Task: estimate the r2SCAN meta-GGA result for Ta₂Te [P2₁/m].
Answer: unit cell volume 246.6 Å³ and number of atoms in the cell 12

Task: estimate the r2SCAN meta-GGA result for Ga₂S₅ [I4/m].
Answer: unit cell volume (Z = 2) 297.4 Å³ and volume per atom 21.24 Å³

Task: estimate the PET-OMat-S (machine-learned potential) result for Ba₂AuN [R3̄m].
Answer: unit cell volume (hexagonal axes, 12 atoms) 354.8 Å³

Task: estimate the PET-MAD-S 1.6 (machine-learned potential) result for BHfN₂Cl [I4̄m2].
Answer: unit cell volume (10 atoms) 135.6 Å³